First-principles data

rhombohedral Al3O3N (#166)
functional: r²SCAN
unit cell volume (hexagonal axes, 42 atoms): 380.5 Å³
volume per atom: 9.060 Å³